Simulation summary

Calculations on MnPt9Ga2 (space group #123) with DFT-r2SCAN yield a Drude plasma energy ħΩ_p of 4.47 eV, a r.m.s. Fermi speed of 3.78 ×10⁵ m/s, an electrical resistivity times electron MFP of 10.3 ×10⁻¹⁶ Ω m², a lowest plasma frequency ω_p of 3.90 eV, a maximum Drude plasma frequency of 4.73 eV and a product of bulk resistivity and mean free path (ρ_0λ) along the optimal axis of 9.32 ×10⁻¹⁶ Ω m².

With DFT-r2SCAN, we obtain for beta-TiFeH (101) (space group #51) (terminated by a half layer of Ti2H, with Fe beneath) a Fe magnetic moment (topmost sites, within atomic spheres) of 1.90 μ_B.